First-principles data

[PBEsol+DMFT] Al2Pd2Sc (C2/m, #12): γ = 4.415 mJ/(mol K²)